Calculated properties

DFT (r2SCAN) predicts that Zn$_2$Ga$_2$S$_5$ (P1) has a bulk modulus of 52 GPa. DFT (r2SCAN) predicts that Sr$_3$PtGa$_2$ (Pnma) has a resistivity times mean free path along worst axis of 69.4 ×10⁻¹⁶ Ω m². r²SCAN + spin-orbit coupling predicts that holes in As2Se2S (C2/m) (remark: The undoped crystal's own electrons and holes change the coefficient by 10 μV/K or more up to 10¹⁸ per cm³ at 600 K and up to 10¹⁹ at 900 K, and the second set's often at heavier doping and lower temperature too. Those values, of which some even have their sign reversed, hang on the gap, and on giving electrons and holes the same relaxation time. r2SCAN usually makes a gap too narrow. HSE06 gives these bands a gap of 1.08 eV) has a Seebeck coefficient at 900 K (doping 1e+18 per cm³) of -84 μV/K, a Seebeck coefficient at 900 K (doping 1e+19 per cm³) of 452 μV/K, a Seebeck coefficient at 900 K (doping 1e+20 per cm³) of 311 μV/K and a Seebeck coefficient at 900 K (doping 1e+21 per cm³) of 126 μV/K. DFT (r2SCAN) predicts that V$_2$MnRu$_5$ (I4/mmm) has a unscreened plasma energy of free electrons of 5.73 eV, a least unscreened plasma energy over polarisations of 5.62 eV, a lowest plasmon of 9.91 eV, a plasmonic quality −ε1/ε2 at 633 nm of 0.22, a sunlight absorbed by an opaque piece of 28 % and a daylight through a 10 nm film of 10 %. r²SCAN+rVV10 gives NaMg$_2$AlTe$_4$ (Pmn2$_1$) a quadrupole coupling size (Mg) of 1.62 MHz, a highest NQR line (Mg) of 0.468 MHz, a field gradient Vzz (Al) of -0.098 ×10²¹ V/m², a field gradient's asymmetry (Al) of 0.75, a quadrupole coupling size (Al) of 0.349 MHz and a highest NQR line (Al) of 0.096 MHz. r²SCAN+DMFT at 600 K with a fixed double counting predicts that FeCoGa$_2$ (P4/mmm) has a magnetic ions' share of the states at the poorer edge of the gap by DMFT, taken as 0 if there is no gap or a wide band sets it of 0.00 %. r²SCAN+U gives NaTi2O4 (Pnma) a mean Bader charge (Na) of 0.88 e, a mean Bader charge (Ti) of 2.22 e and a mean Bader charge (O) of -1.33 e. DFT (r2SCAN) predicts that a-Ge-Se-Sb (33 at.% Se and 18 at.% Sb, balance Ge) (remark: a learned potential made the glass) has a static dielectric constant of 25.785.